Calculated properties

1. BaPb$_{2}$F$_{6}$ (barium lead fluoride) in C2/m, No. 12: r²SCAN convex hull distance ΔE$_{hull}$ 101 meV per atom, cohesive energy of the solid 4.44 eV per atom, calculated density 5.55 g/cc, formation enthalpy with spin-orbit coupling -2.916 eV per atom